Calculated properties

Formula & Space group & System & Functional & Remark & Result \\
\hline
CN3Ta3V & P3m1 & - & SevenNet-l3i5 (machine-learned potential) & - & lowest q = 0 optical phonon frequency ν_opt (minus sign if imaginary) 71.84 cm⁻¹ \\
Zn3(HPO4)(SeO3)2·H2O & P-1 & - & r2SCAN meta-GGA & - & second-order elastic constant C44 25.5 GPa; second-order elastic constant C55 25.9 GPa; second-order elastic constant C66 32.0 GPa; second-order elastic constant C14 -1.5 GPa; second-order elastic constant C15 -2.5 GPa; second-order elastic constant C16 2.2 GPa \\
CsTlNaYCl6 & F-43m & - & optB88-vdW & - & effective mass of electrons 0.62 m0 \\
MgNi2Pd9Te2 & P4mm & - & PBEsol+DMFT at 600 K with a fixed double counting, paramagnetic & - & DMFT spectral gap in the paramagnetic state 0.0 eV; largest equal-time local moment ⟨m_z²⟩^(1/2) from dynamical mean-field theory (DMFT) 1.08 μ_B; largest PM-state long-lived site magnetic moment along one axis calculated with DMFT 0.77 μ_B \\
Ca2Ga2Rh5Si & P4/mbm & - & r2SCAN meta-GGA & - & unscreened Drude ħω_p 2.77 eV; lowest unscreened intraband plasma energy over electric-field directions 2.52 eV; lowest bulk plasmon energy 14.16 eV; percentage of solar radiation absorbed by an opaque slab 48 %; visible light transmission (VLT) through a 10 nm film 28 %; spectral width of the indefinite-permittivity range 0.00 eV \\
Al3Ca2Pt4Si & P-4m2 & - & r2SCAN meta-GGA & - & volume per atom 18.2 Å³ per atom \\
ordered Mg0.5Cd0.5S0.5Se0.5 & P3m1 & -1.5% biaxial (0001) strain at constant perpendicular cell length & r2SCAN meta-GGA & - & theoretical band-gap energy 1.98 eV \\
Hf2NbS12V5 & P1 & +2.4% isotropic strain within the (001) plane & HSE06 hybrid DFT & - & volume per atom 20.5 Å³ per atom \\
P-43m Cu3TaSe4 (110) on a F-43m InP (110) substrate & - & - & r²SCAN+rVV10 & - & minimum distance across the interface d_min 2.19 Å \\
CuPt7 & Fm-3m & - & r2SCAN meta-GGA & - & pressure coefficient of the highest-frequency mode 2.1 cm-1/GPa; −∂ln ν/∂ln V for the topmost phonon mode 2.63; minimum mode Grüneisen parameter γ_min (ω ≥ 50 cm-1) 1.7; bulk modulus 260 GPa \\
Cu3MgZn2 & - & (10-10)-oriented slab, t ≈ 11 Å, outermost Cu atoms replaced with Pt & SG4 & - & theoretical band-gap energy 0.00 eV \\
As2GeHf3Ru3 & P-62m & - & r2SCAN meta-GGA & - & ρλ figure of merit along the worst transport axis 33.5 ×10⁻¹⁶ Ω m² \\
ordered ZnTe0.25Se0.75 & P-43m & F replacing Se, growth conditions giving the lowest defect formation energy & r²SCAN+rVV10 with HSE06 band edges & - & defect formation energy at mid-gap 1.12 eV \\
AgMo & R-3m & - & MACE-MPA-0 (machine-learned potential) & - & volume per atom 16.5 Å³ per atom \\
Ba2MoO5 & P4mm & - & DD-RSH-CAM with spin-orbit coupling & - & theoretical band-gap energy 5.57 eV \\
ordered Nb2Si0.5Ge0.5C & P-6m2 & - & DFT (PBEsol) & - & bulk elastic modulus 212 GPa \\
V6SiC4 & Cmcm & - & r2SCAN meta-GGA & metallic, and in good metals electrons carry most of the heat & ratio of bulk modulus to shear modulus 1.66; P-wave velocity VP 8.98 km s⁻¹; transverse sound velocity 5.19 km s⁻¹; vm 5.76 km s⁻¹; Debye temperature 792 K; theoretical minimum κL 2.3 W/m-K \\
Ba3BiSn4 & Cmcm & - & r²SCAN+rVV10 & - & mass per unit volume 6.48 g/cm3; decomposition energy ΔEd (compound minus competing phases) 55 meV/atom; cohesive energy per atom 3.65 eV/atom; DOS(EF) 0.45 per eV per atom \\
Bi2FInS4 & C2/m & holes & HSE06 + spin-orbit coupling & - & thermopower at 900 K for a doping level of 1e+18 cm⁻³ 800 μV K⁻¹; thermopower at 900 K for a doping level of 1e+19 cm⁻³ 602 μV K⁻¹; thermopower at 900 K for a doping level of 1e+20 cm⁻³ 405 μV K⁻¹; thermopower at 900 K for a doping level of 1e+21 cm⁻³ 215 μV K⁻¹ \\
MgY6Zn5 & Immm & - & r2SCAN meta-GGA & - & bulk elastic modulus 61 GPa \\
BeTe2Zn & Pmn21 & interstitial H, growth conditions giving the lowest defect formation energy & r²SCAN+rVV10 with HSE06 band edges & - & defect formation energy at the valence band maximum (q = +1) 1.46 eV; defect formation energy at the valence band maximum (q = -1) 3.12 eV \\
NaPb2MnF11 & C2/m & - & HSE06 hybrid DFT & - & theoretical minimum vertical gap between the valence and conduction bands 1.46 eV; theoretical band gap with SOC 1.46 eV \\
MoPd2 & I4/mmm & - & optB86b-vdW & doubtful: it includes the strain energy of another functional's geometry & formation energy per atom 0.04 eV/atom \\
gadolinium tantalate & I41/a & - & r2SCAN meta-GGA & - & in-plane electron effective mass m*ab 4.3 m0; electron effective mass me* along the c direction 36 m0 \\